First-principles data

Within r2SCAN, PdGaRhO6 in P42nm is found to have an E above hull of 48 meV atom⁻¹, a cohesion energy of 4.27 eV/atom and a density ρ of 6.69 g/cm3. Rb2CeP2S7 in #5 was studied in r²SCAN+rVV10, where its E above hull equals 9 meV atom⁻¹, its cohesion energy equals 4.11 eV/atom and its density ρ equals 2.97 g/cm3. Na4Sn3F10 (sodium tin fluoride) in #15 was studied in r2SCAN, where its E above hull equals 0.0 meV atom⁻¹, its cohesion energy equals 4.05 eV/atom, its density ρ equals 3.62 g/cm3 and its formation enthalpy with spin-orbit coupling equals -2.696 eV/atom. Measurements on Na4Sn3F10 (C2/c) find a density of 3.42 g/cm³ (single crystal, X-ray diffraction). Within r²SCAN+rVV10, C18H16N2O2 in #2 is found to have an E above hull of 199 meV atom⁻¹, a cohesion energy of 5.14 eV/atom and a density ρ of 1.40 g/cm3. Pd2PtI6 (palladium platinum iodide) in #12 was studied in r²SCAN+rVV10, where its E above hull equals 49 meV atom⁻¹, its cohesion energy equals 2.83 eV/atom, its density ρ equals 6.67 g/cm3 and its formation enthalpy with spin-orbit coupling equals -0.173 eV/atom. Within r²SCAN+U, CaZnVF6 in P-31c is found to have an E above hull of 27 meV atom⁻¹ and a density ρ of 3.76 g/cm3. Zn3TeO6 in #148 was studied in r2SCAN, where its E above hull equals 30 meV atom⁻¹, its cohesion energy equals 3.82 eV/atom, its density ρ equals 6.22 g/cm3 and its formation enthalpy with spin-orbit coupling equals -1.435 eV/atom. C2S2Cl4 in P21/c was studied in r²SCAN+rVV10, where its E above hull equals 214 meV atom⁻¹, its cohesion energy equals 3.37 eV/atom and its density ρ equals 2.23 g/cm3.